First-principles data

PET-MAD-S 1.6+D3(BJ) (machine-learned potential) gives AlF₆KSn [P1] (remark: doubtful) a volume per atom of 13.5 Å3/atom.

SevenNet-l3i5 (machine-learned potential) gives Cu₂GeSe₃TeZn [Cm] a volume per atom of 23.8 Å3/atom.